Simulation summary

V2H (I41/amd) / r2SCAN meta-GGA / (1/ρ)(dρ/dT) at room temperature: 0.41 % per K / electrical resistivity at 77 K: 2.4 μΩ-cm / 300 K resistivity of a 8 nm line along the most conductive of the three axes: 32 μΩ-cm / 300 K current-weighted mean free path of conduction electrons: 3.7 nm / Drude lifetime τ_D at room temperature: 7.1 fs / κ_el at room temperature from the Wiedemann–Franz relation: 29 W/m-K
Zr4AlC2 (Cmcm) / r2SCAN meta-GGA / (1/ρ)(dρ/dT) at room temperature: 0.41 % per K / electrical resistivity at 77 K: 4.2 μΩ-cm / 300 K resistivity of a 8 nm line along the most conductive of the three axes: 33 μΩ-cm / 300 K current-weighted mean free path of conduction electrons: 5.1 nm / Drude lifetime τ_D at room temperature: 11 fs / κ_el at room temperature from the Wiedemann–Franz relation: 19 W/m-K